Calculated properties

BaCuZnF7 (P21/c) / r2SCAN / energy above the hull (EAH): 0.0 meV/atom / atomisation energy per atom: 4.12 eV per atom / mass per unit volume: 5.16 g cm⁻³
V2TiO7 (Pa-3) / r2SCAN / energy above the hull (EAH): 0.0 meV/atom / atomisation energy per atom: 6.14 eV per atom / mass per unit volume: 2.77 g cm⁻³
IrKS2 (R-3m) / r2SCAN / energy above the hull (EAH): 0.0 meV/atom / atomisation energy per atom: 4.35 eV per atom / mass per unit volume: 6.14 g cm⁻³ / formation energy with SOC: -0.878 eV per atom
RePmCaN4 (P21/m) / r2SCAN (remark: 4f levels left out) / energy above the hull (EAH): 0.0 meV/atom / mass per unit volume: 5.45 g cm⁻³ / formation energy with SOC: -1.026 eV per atom
CrF3 (R-3) / r²SCAN+U+rVV10 / energy above the hull (EAH): 101 meV/atom / mass per unit volume: 3.65 g cm⁻³ [experiment: CrF3 (R-3c): density 3.8 g/cm³ (288 to 298 K)]
Mn2SrF6 (C2/m) / r²SCAN+U / energy above the hull (EAH): 39 meV/atom / mass per unit volume: 3.63 g cm⁻³
InCuBaF7 (C2/c) / r2SCAN / energy above the hull (EAH): 9 meV/atom / atomisation energy per atom: 4.41 eV per atom / mass per unit volume: 5.23 g cm⁻³
Bi2InNaRb2 (Ibam) / r²SCAN+rVV10 / energy above the hull (EAH): 0.0 meV/atom / atomisation energy per atom: 2.28 eV per atom / mass per unit volume: 5.31 g cm⁻³ / formation energy with SOC: -0.523 eV per atom
FrLaSe2O8 (P-3) / r2SCAN / energy above the hull (EAH): 0.0 meV/atom / mass per unit volume: 4.22 g cm⁻³ / formation energy with SOC: -1.672 eV per atom
C12H8N4S (C2/c) / r²SCAN+rVV10 / energy above the hull (EAH): 266 meV/atom / atomisation energy per atom: 5.25 eV per atom / mass per unit volume: 1.61 g cm⁻³
InScS2 (R-3m) / r2SCAN / energy above the hull (EAH): 49 meV/atom / atomisation energy per atom: 4.58 eV per atom / mass per unit volume: 4.10 g cm⁻³
NaYN4H8 (Cc) / r2SCAN / energy above the hull (EAH): 0.0 meV/atom / atomisation energy per atom: 3.69 eV per atom / mass per unit volume: 2.17 g cm⁻³